We ran r2SCAN on a random alloy of In0.633Ga0.367N (space group P63mc) and found that its mixing energy is 40.0 meV/atom, its solid-solution interaction parameter W is 0.344 eV per shared site, its calculated density is 6.70 g/cc and its departure of the cell volume from Vegard's law (positive if larger) is -0.2 %.

When a random alloy of Hf0.048Pt0.952Se2 (space group P-3m1, no. 164) is calculated with r²SCAN+rVV10, the mixing energy is 13.2 meV/atom, the solid-solution interaction parameter W is 0.872 eV per shared site, the calculated density is 8.95 g/cc and the departure of the cell volume from Vegard's law (positive if larger) is 2.0 %.

When a random alloy of In0.5Ge0.5Te (space group Fm-3m, no. 225) is calculated with r²SCAN+rVV10, the mixing energy is 9.9 meV/atom, the solid-solution interaction parameter W is 0.079 eV per shared site, the calculated density is 6.53 g/cc and the departure of the cell volume from Vegard's law (positive if larger) is 0.8 %.

We ran r²SCAN+U on a random alloy of Sr3V0.5Ru1.5O7 (space group I4/mmm, no. 139) and found that its mixing energy is -5.1 meV/atom, its solid-solution interaction parameter W is -0.163 eV per shared site, its net spin magnetization is 0.29 μB/atom, its calculated density is 5.88 g/cc and its departure of the cell volume from Vegard's law (positive if larger) is -0.1 %.

We ran r²SCAN+U on a random alloy of YMn0.25V0.75O3 (space group Pnma, no. 62) and found that its mixing energy is 4.9 meV/atom, its solid-solution interaction parameter W is 0.131 eV per shared site, its net spin magnetization is 0.50 μB/atom, its calculated density is 5.53 g/cc and its departure of the cell volume from Vegard's law (positive if larger) is 0.2 %.

We ran r²SCAN+rVV10 on a random alloy of Ga0.104In0.896Se (space group P-6m2, no. 187) and found that its mixing energy is 4.2 meV/atom, its solid-solution interaction parameter W is 0.091 eV per shared site, its calculated density is 5.42 g/cc and its departure of the cell volume from Vegard's law (positive if larger) is 0.2 %.

We ran r2SCAN on a random alloy of Hf3Ge0.5Si1.5 (space group P4/mbm, no. 127) and found that its mixing energy is 1.2 meV/atom, its solid-solution interaction parameter W is 0.016 eV per shared site, its calculated density is 11.24 g/cc and its departure of the cell volume from Vegard's law (positive if larger) is 0.0 %.

When a random alloy of Mg0.892Ca0.108O (space group Fm-3m, no. 225) is calculated with r2SCAN, the mixing energy is 48.9 meV/atom, the solid-solution interaction parameter W is 1.018 eV per shared site, the calculated density is 3.56 g/cc and the departure of the cell volume from Vegard's law (positive if larger) is 0.9 %.

We ran r²SCAN+U on a random alloy of Sr2V0.467Co0.533O4 (space group I4/mmm, no. 139) (remark: One of its two starts of the spins gave no result, and may have been far lower, so its energies are only upper limits) and found that its mixing energy is -61.9 meV/atom, its solid-solution interaction parameter W is -1.740 eV per shared site, its net spin magnetization is 0.30 μB/atom, its calculated density is 5.23 g/cc and its departure of the cell volume from Vegard's law (positive if larger) is 0.8 %.

We ran r²SCAN+rVV10 on a random alloy of In0.278Bi1.722Se3 (space group R-3m, no. 166) and found that its mixing energy is 3.1 meV/atom, its solid-solution interaction parameter W is 0.064 eV per shared site, its calculated density is 7.30 g/cc and its departure of the cell volume from Vegard's law (positive if larger) is 0.2 %.

We ran r2SCAN on a random alloy of SrRu0.25Hf0.75O3 (space group I4/mcm, no. 140) (remark: The cell didn't keep the structure that is given, since the atoms of one kind of site moved 0.27 Å together, so its values are those of a distorted form) and found that its mixing energy is -2.1 meV/atom, its solid-solution interaction parameter W is -0.056 eV per shared site, its net spin magnetization is 0.10 μB/atom, its calculated density is 7.38 g/cc and its departure of the cell volume from Vegard's law (positive if larger) is -0.1 %.

We ran r²SCAN+rVV10 on a random alloy of HfS0.333Se2.667 (space group P21/m, no. 11) and found that its mixing energy is 5.6 meV/atom, its solid-solution interaction parameter W is 0.075 eV per shared site, its calculated density is 7.11 g/cc and its departure of the cell volume from Vegard's law (positive if larger) is 0.4 %.